crystal; space group; case; method; remark; result
Hg3Te2Br2; I2_13; electrons as charge carriers; HSE06 with spin–orbit coupling; -; "S (300 K, doping 1e+18 cm⁻³) -498 uV/K; S (300 K, doping 1e+19 cm⁻³) -303 uV/K; S (300 K, doping 1e+20 cm⁻³) -128 uV/K; S (300 K, doping 1e+21 cm⁻³) -37 uV/K"
Sn2BaS3; P2_1/m; hole transport; r2SCAN with spin–orbit coupling; -; "S (300 K, doping 1e+18 cm⁻³) 473 uV/K; S (300 K, doping 1e+19 cm⁻³) 279 uV/K; S (300 K, doping 1e+20 cm⁻³) 109 uV/K"
NiScP; Pnma; hole transport; r2SCAN with spin–orbit coupling; The undoped crystal's own electrons and holes change the coefficient by 10 μV/K or more up to 10²⁰ per cm³ at 300 K, up to 10²⁰ at 600 K and up to 10²¹ at 900 K, and the second set's often at heavier doping and lower temperature too. Those values, of which some even have their sign reversed, hang on the overlap, and on giving electrons and holes the same relaxation time. r2SCAN can close a real gap. HSE06 gives these bands no gap; "S (300 K, doping 1e+18 cm⁻³) -36 uV/K; S (300 K, doping 1e+19 cm⁻³) -30 uV/K; S (300 K, doping 1e+20 cm⁻³) 30 uV/K; S (300 K, doping 1e+21 cm⁻³) 22 uV/K"
Cd7MgTe8; F-43m; electrons as charge carriers; r2SCAN with spin–orbit coupling; -; "S (300 K, doping 1e+18 cm⁻³) -211 uV/K; S (300 K, doping 1e+19 cm⁻³) -71 uV/K"
YVO8Se2; Aem2; hole transport; HSE06 with spin–orbit coupling; -; "S (300 K, doping 1e+18 cm⁻³) 590 uV/K; S (300 K, doping 1e+19 cm⁻³) 391 uV/K; S (300 K, doping 1e+20 cm⁻³) 195 uV/K; S (300 K, doping 1e+21 cm⁻³) 37 uV/K"
Nb2Se9; P-1; hole transport; HSE06 with spin–orbit coupling; -; "S (300 K, doping 1e+18 cm⁻³) 645 uV/K; S (300 K, doping 1e+19 cm⁻³) 447 uV/K; S (300 K, doping 1e+20 cm⁻³) 252 uV/K; S (300 K, doping 1e+21 cm⁻³) 88 uV/K"
defect chalcopyrite HgGa2Te4; I-4; electrons; r2SCAN with spin–orbit coupling; The undoped crystal's own electrons and holes change the coefficient by 10 μV/K or more up to 10¹⁸ per cm³ at 900 K, and the second set's often at heavier doping and lower temperature too. Those values hang on the gap, and on giving electrons and holes the same relaxation time. r2SCAN usually makes a gap too narrow. HSE06 gives these bands a gap of 1.25 eV; "S (300 K, doping 1e+18 cm⁻³) -385 uV/K; S (300 K, doping 1e+19 cm⁻³) -203 uV/K; S (300 K, doping 1e+20 cm⁻³) -75 uV/K; S (300 K, doping 1e+21 cm⁻³) -26 uV/K"
BeMgTe2; Pmn2_1; electrons as charge carriers; HSE06 with spin–orbit coupling; -; "S (300 K, doping 1e+18 cm⁻³) -379 uV/K; S (300 K, doping 1e+19 cm⁻³) -193 uV/K; S (300 K, doping 1e+20 cm⁻³) -85 uV/K; S (300 K, doping 1e+21 cm⁻³) -28 uV/K"
Cs2KAl3F12; R-3m; electrons; r2SCAN with spin–orbit coupling; -; "S (300 K, doping 1e+18 cm⁻³) -404 uV/K; S (300 K, doping 1e+19 cm⁻³) -213 uV/K; S (300 K, doping 1e+20 cm⁻³) -68 uV/K"
GeO; Pbcm; hole transport; HSE06 with spin–orbit coupling; -; "S (300 K, doping 1e+18 cm⁻³) 612 uV/K; S (300 K, doping 1e+19 cm⁻³) 414 uV/K; S (300 K, doping 1e+20 cm⁻³) 220 uV/K; S (300 K, doping 1e+21 cm⁻³) 61 uV/K"
Al14Ca11O32; C2; hole transport; HSE06 with spin–orbit coupling; The holes are so heavy that they may hop rather than move in bands, which the calculation assumes; "S (300 K, doping 1e+18 cm⁻³) 722 uV/K; S (300 K, doping 1e+19 cm⁻³) 524 uV/K; S (300 K, doping 1e+20 cm⁻³) 324 uV/K; S (300 K, doping 1e+21 cm⁻³) 107 uV/K"
Hg2CuBSe4; I-4; electrons as charge carriers; r2SCAN with spin–orbit coupling; The undoped crystal's own electrons and holes change the coefficient by 10 μV/K or more up to 10¹⁸ per cm³ at 300 K, up to 10¹⁸ at 600 K and up to 10¹⁹ at 900 K, and the second set's often at heavier doping and lower temperature too. Those values hang on the gap, and on giving electrons and holes the same relaxation time. r2SCAN usually makes a gap too narrow; "S (300 K, doping 1e+18 cm⁻³) -90 uV/K; S (300 K, doping 1e+19 cm⁻³) -49 uV/K"
Y6SeO12; R-3; electrons; r2SCAN with spin–orbit coupling; -; "S (300 K, doping 1e+18 cm⁻³) -501 uV/K; S (300 K, doping 1e+19 cm⁻³) -305 uV/K; S (300 K, doping 1e+20 cm⁻³) -132 uV/K; S (300 K, doping 1e+21 cm⁻³) -39 uV/K"
LiSi2N3; Cmc2_1; electrons as charge carriers; r2SCAN with spin–orbit coupling; -; "S (300 K, doping 1e+18 cm⁻³) -512 uV/K; S (300 K, doping 1e+19 cm⁻³) -319 uV/K; S (300 K, doping 1e+20 cm⁻³) -171 uV/K; S (300 K, doping 1e+21 cm⁻³) -103 uV/K"
hexagonal Li2O2; -; hole transport; HSE06 with spin–orbit coupling; -; "S (300 K, doping 1e+18 cm⁻³) 771 uV/K; S (300 K, doping 1e+19 cm⁻³) 572 uV/K; S (300 K, doping 1e+20 cm⁻³) 374 uV/K; S (300 K, doping 1e+21 cm⁻³) 181 uV/K"
SnAg3Y3S8; R-3m; electrons as charge carriers; r2SCAN with spin–orbit coupling; The undoped crystal's own electrons and holes change the coefficient by 10 μV/K or more up to 10¹⁹ per cm³ at 600 K and up to 10¹⁹ at 900 K, and the second set's often at heavier doping and lower temperature too. Those values hang on the gap, and on giving electrons and holes the same relaxation time. r2SCAN usually makes a gap too narrow. HSE06 gives these bands a gap of 1.05 eV; "S (300 K, doping 1e+18 cm⁻³) -433 uV/K; S (300 K, doping 1e+19 cm⁻³) -243 uV/K; S (300 K, doping 1e+20 cm⁻³) -100 uV/K; S (300 K, doping 1e+21 cm⁻³) -15 uV/K"
Sr5Bi2O2; P4/mmm; electrons; r2SCAN with spin–orbit coupling; The undoped crystal's own electrons and holes change the coefficient by 10 μV/K or more up to 10¹⁸ per cm³ at 600 K and up to 10¹⁹ at 900 K, and the second set's often at heavier doping and lower temperature too. Those values hang on the gap, and on giving electrons and holes the same relaxation time. r2SCAN usually makes a gap too narrow. HSE06 gives these bands a gap of 0.63 eV; "S (300 K, doping 1e+18 cm⁻³) -341 uV/K; S (300 K, doping 1e+19 cm⁻³) -161 uV/K; S (300 K, doping 1e+20 cm⁻³) -48 uV/K"
beta-WSi2; -; electrons as charge carriers; HSE06 with spin–orbit coupling; -; "S (300 K, doping 1e+18 cm⁻³) -480 uV/K; S (300 K, doping 1e+19 cm⁻³) -286 uV/K; S (300 K, doping 1e+20 cm⁻³) -137 uV/K; S (300 K, doping 1e+21 cm⁻³) -71 uV/K"
Sc2TeO6; P321; hole transport; HSE06 with spin–orbit coupling; The holes are so heavy that they may hop rather than move in bands, which the calculation assumes; "S (300 K, doping 1e+18 cm⁻³) 752 uV/K; S (300 K, doping 1e+19 cm⁻³) 554 uV/K; S (300 K, doping 1e+20 cm⁻³) 357 uV/K; S (300 K, doping 1e+21 cm⁻³) 167 uV/K"
half-Heusler BiNiDy; -; electrons as charge carriers; r2SCAN with spin–orbit coupling; The undoped crystal's own electrons and holes change the coefficient by 10 μV/K or more up to 10¹⁸ per cm³ at 300 K, up to 10¹⁹ at 600 K and up to 10²⁰ at 900 K, and the second set's often at heavier doping and lower temperature too. Those values hang on the gap, and on giving electrons and holes the same relaxation time. In the DFT code and without spin-orbit coupling, HSE06 gives these bands a gap of 0.31 eV; "S (300 K, doping 1e+18 cm⁻³) -476 uV/K; S (300 K, doping 1e+19 cm⁻³) -416 uV/K; S (300 K, doping 1e+20 cm⁻³) -220 uV/K; S (300 K, doping 1e+21 cm⁻³) -59 uV/K"
Cd4MgO5; I-4; hole transport; r2SCAN with spin–orbit coupling; The undoped crystal's own electrons and holes change the coefficient by 10 μV/K or more up to 10¹⁸ per cm³ at 600 K and up to 10¹⁹ at 900 K, and the second set's often at heavier doping and lower temperature too. Those values, of which some even have their sign reversed, hang on the gap, and on giving electrons and holes the same relaxation time. r2SCAN usually makes a gap too narrow. HSE06 gives these bands a gap of 1.62 eV; "S (300 K, doping 1e+18 cm⁻³) 697 uV/K; S (300 K, doping 1e+19 cm⁻³) 500 uV/K; S (300 K, doping 1e+20 cm⁻³) 307 uV/K; S (300 K, doping 1e+21 cm⁻³) 138 uV/K"
MgZr4O9; C2/m; holes; r2SCAN with spin–orbit coupling; The holes are so heavy that they may hop rather than move in bands, which the calculation assumes; "S (300 K, doping 1e+18 cm⁻³) 629 uV/K; S (300 K, doping 1e+19 cm⁻³) 430 uV/K; S (300 K, doping 1e+20 cm⁻³) 235 uV/K; S (300 K, doping 1e+21 cm⁻³) 61 uV/K"
27R-SiC; R3m; holes; HSE06 with spin–orbit coupling; -; "S (300 K, doping 1e+18 cm⁻³) 586 uV/K; S (300 K, doping 1e+19 cm⁻³) 388 uV/K; S (300 K, doping 1e+20 cm⁻³) 196 uV/K"
Ir3LuB2; P6/mmm; hole transport; r2SCAN with spin–orbit coupling; The undoped crystal's own electrons and holes change the coefficient by 10 μV/K or more up to 10²¹ per cm³ at 300 K, up to 10²¹ at 600 K and up to 10²¹ at 900 K, and the second set's often at heavier doping and lower temperature too. Those values, of which some even have their sign reversed, hang on the overlap, and on giving electrons and holes the same relaxation time. r2SCAN can close a real gap; "S (300 K, doping 1e+18 cm⁻³) -11 uV/K; S (300 K, doping 1e+19 cm⁻³) -11 uV/K; S (300 K, doping 1e+20 cm⁻³) -11 uV/K; S (300 K, doping 1e+21 cm⁻³) -11 uV/K"
SnS; P-1; electrons as charge carriers; r2SCAN with spin–orbit coupling; The undoped crystal's own electrons and holes change the coefficient by 10 μV/K or more up to 10¹⁸ per cm³ at 900 K, and the second set's often at heavier doping and lower temperature too. Those values hang on the gap, and on giving electrons and holes the same relaxation time. r2SCAN usually makes a gap too narrow. HSE06 gives these bands a gap of 0.99 eV; "S (300 K, doping 1e+18 cm⁻³) -367 uV/K; S (300 K, doping 1e+19 cm⁻³) -180 uV/K; S (300 K, doping 1e+20 cm⁻³) -52 uV/K"
In2AsP; P-4m2; hole transport; r2SCAN with spin–orbit coupling; The undoped crystal's own electrons and holes change the coefficient by 10 μV/K or more up to 10¹⁸ per cm³ at 600 K and up to 10¹⁹ at 900 K, and the second set's often at heavier doping and lower temperature too. Those values hang on the gap, and on giving electrons and holes the same relaxation time. r2SCAN usually makes a gap too narrow. HSE06 gives these bands a gap of 0.81 eV; "S (300 K, doping 1e+18 cm⁻³) 462 uV/K; S (300 K, doping 1e+19 cm⁻³) 271 uV/K; S (300 K, doping 1e+20 cm⁻³) 119 uV/K; S (300 K, doping 1e+21 cm⁻³) 44 uV/K"
Sc2GeTe4; C2/m; holes; r2SCAN with spin–orbit coupling; The undoped crystal's own electrons and holes change the coefficient by 10 μV/K or more up to 10¹⁹ per cm³ at 600 K and up to 10²⁰ at 900 K, and the second set's often at heavier doping and lower temperature too. Those values, of which some even have their sign reversed, hang on the gap, and on giving electrons and holes the same relaxation time. r2SCAN usually makes a gap too narrow. HSE06 gives these bands a gap of 0.66 eV; "S (300 K, doping 1e+18 cm⁻³) 467 uV/K; S (300 K, doping 1e+19 cm⁻³) 276 uV/K; S (300 K, doping 1e+20 cm⁻³) 115 uV/K; S (300 K, doping 1e+21 cm⁻³) 43 uV/K"
AuIrSe2; R-3m; electrons; HSE06 with spin–orbit coupling; -; "S (300 K, doping 1e+18 cm⁻³) -516 uV/K; S (300 K, doping 1e+19 cm⁻³) -320 uV/K; S (300 K, doping 1e+20 cm⁻³) -141 uV/K; S (300 K, doping 1e+21 cm⁻³) -40 uV/K"
sinoite (Si2ON2); -; electrons as charge carriers; r2SCAN with spin–orbit coupling; -; "S (300 K, doping 1e+18 cm⁻³) -394 uV/K; S (300 K, doping 1e+19 cm⁻³) -205 uV/K; S (300 K, doping 1e+20 cm⁻³) -64 uV/K"
monoclinic NbAlO4; C2/m; electrons as charge carriers; r2SCAN with spin–orbit coupling; -; "S (300 K, doping 1e+18 cm⁻³) -622 uV/K; S (300 K, doping 1e+19 cm⁻³) -424 uV/K; S (300 K, doping 1e+20 cm⁻³) -230 uV/K; S (300 K, doping 1e+21 cm⁻³) -72 uV/K"
C2H10Ce2F10N2; C2/c; electrons as charge carriers; r2SCAN with spin–orbit coupling; The electrons are so heavy that they may hop rather than move in bands, which the calculation assumes; "S (300 K, doping 1e+18 cm⁻³) -827 uV/K; S (300 K, doping 1e+19 cm⁻³) -628 uV/K; S (300 K, doping 1e+20 cm⁻³) -430 uV/K; S (300 K, doping 1e+21 cm⁻³) -231 uV/K"
BaHBr; P4/nmm; electrons; r2SCAN with spin–orbit coupling; -; "S (300 K, doping 1e+18 cm⁻³) -414 uV/K; S (300 K, doping 1e+19 cm⁻³) -222 uV/K; S (300 K, doping 1e+20 cm⁻³) -73 uV/K"